Computed values

formula, space group, case, method, remark, result
Cu2ZnSiTe2S2, C2, at 600 K, r²SCAN, -, κ_L along a in a single 100 nm grain 1.6 W/(m·K); κ_L along b in a single 100 nm grain 1.6 W/(m·K); c-axis lattice thermal conductivity of a single 100 nm grain 1.6 W/(m·K)
TiNBr on PtTe2, -, -, r2SCAN+rVV10, "unreliable, as it has next to no gap", interfacial binding energy (E_b) 12.5 meV Å⁻²; van der Waals gap 3.61 angstrom; interface dipole barrier 0.500 eV
Fe4Co8Ga3Ge, Pm-3m, -, r²SCAN, -, "largest local moment 2.99 Bohr magnetons; saturation magnetisation μ_0M_s 1.35 T; magnitude of the spin polarization at the Fermi level 46 %; lowest energy among non-FM spin configurations, referenced to FM 123 meV per magnetic atom"
In3AsSe3, Cm, "I-for-Se substitution (ISe), site 2a at 0.18 0 0.09, in the growth that favours it most", r2SCAN+rVV10 with HSE06 band edges, -, formation energy ΔE_f with the Fermi level at the center of the bandgap 0.32 eV
TiCuSi2, P4/nmm, -, r²SCAN, "metallic, and in good metals electrons carry most of the heat", bulk-to-shear modulus ratio 1.42; longitudinal sound velocity 7.30 km s⁻¹; transverse sound velocity 4.40 km s⁻¹; average sound velocity 4.86 km s⁻¹; Θ_D 607 K; minimal lattice thermal conductivity (k_min) 1.6 W/(m·K)
amorphous Si0.82Y0.18O0.95N0.64, -, -, HSE, a learned potential made the glass, theoretical bandgap energy with band tails included 4.412 eV
cubic CoSi(100) on top of cubic SrTiO3(100), -, -, r2SCAN+rVV10, this method failed a lab check: work of separation, separation work 1.53 J/m²
La4Al6O15, C2/c, -, r²SCAN, -, band center of the strongest IR absorption 711 cm-1; intensity of the strongest infrared line 1406 km/mol; total IR intensity 18436 km/mol; highest longitudinal-optic (LO) polar mode frequency 919 cm-1
Ba2HfO4, I4/mmm, Nb-for-Hf substitution (NbHf), r2SCAN with HSE06 band edges, -, "PL FWHM (300 K, hole capture, initial charge 0) 0.69 eV"
TiZrTaSe6, P3m1, -, PET-OMat-S (machine-learned potential), doubtful: it includes the strain energy of another functional's geometry, ΔH_f -1.1 eV per atom
RhPdSn2, Pmc2_1, -, r²SCAN, -, product of resistivity and electron mean free path along the least favourable axis 34.3 ×10⁻¹⁶ Ω m²
Tm(OH)2Cl, P2_1/m, -, r2SCAN+rVV10 and r2SCAN, -, Fröhlich coupling constant α for electrons 3.38; electron polaron binding energy 170 meV; electron effective mass including polaronic renormalisation 2.1 mₑ; hole–LO-phonon Fröhlich coupling α_h 4.43; hole-polaron binding energy E_b 227 meV; mean polar LO phonon energy 48 meV
GaAl3As4, I-42m, "Si-for-Al substitution (SiAl) (site 1 of 2), 1 in 15", GGA-PBEsol, doubtful, ΔE_sub 1.6 eV
TiVMn3Sn, P3m1, -, GGA-PBEsol, -, modulus of elasticity in shear 107 GPa; tensile modulus 273 GPa
K2In2B2P4O16(OH)2, P-1, "(001) surface, terminated by O over K, from the bulk band edges", r²SCAN, -, E_vac − E_VBM 7.4 eV
InMnGaF6, P312, "(11-20) surface, 8.1 Å film", r2SCAN+rVV10, -, maximum spin magnetic moment on a single atom 4.426 Bohr magnetons